With r²SCAN, we obtain for Zr2La3N6 [I4/mmm] a volume of the conventional unit cell (22 atoms) of 357.9 Å³ and a volume per atom of 16.27 Å³.
With PET-OMat-S+D3(BJ) (machine-learned potential), we obtain for GeSi3O8 [C2] a volume of the conventional unit cell of 335.3 Å³ and a number of atoms in the cell of 24.
With r²SCAN, we obtain for Mo2WN3 [Cmc21] a volume of the conventional unit cell (Z = 4) of 241.0 Å³.
With MACE-MPA-0 (machine-learned potential), we obtain for Ti3PbBa2O9 [Cmm2] a volume of the conventional unit cell of 407.3 Å³ and a number of atoms in the cell of 30.
With MACE-MPA-0+D3(BJ) (machine-learned potential), we obtain for Li2TeO3 [C2/c] a volume of the conventional unit cell (48 atoms) of 633.4 Å³.
With PET-OMat-S (machine-learned potential), we obtain for GaCuGe3 [P3121] a volume of the conventional unit cell of 273.0 Å³, a number of atoms in the cell of 15 and a volume per atom of 18.20 Å³.
With r2SCAN+rVV10, we obtain for CS14 [R-3m] a volume of the conventional unit cell (hexagonal axes, 45 atoms) of 1141 Å³.
Calculations on SnCs2BrCl3I2 [Aem2] with r²SCAN yield a volume of the conventional unit cell of 1380 Å³, a number of atoms in the cell of 36 and a volume per atom of 38.34 Å³.